Calculated properties

formula & space group & functional & result \\
\hline
potassium lanthanum scandium selenide K$_3$La$_2$ScSe$_6$ & C2/m & r2SCAN+rVV10 & E above hull 24 meV/atom; atomisation energy per atom 4.64 eV atom⁻¹; density 4.24 g/cm^3 \\
PbOHAt & Pnma & r²SCAN & E above hull 0.0 meV/atom; density 7.75 g/cm^3; ΔE$_f$ with SOC -0.859 eV atom⁻¹ \\